First-principles data

We ran r2SCAN on La2Ge5 (Cmmm) and found that its volume is 23.7 Å3/atom.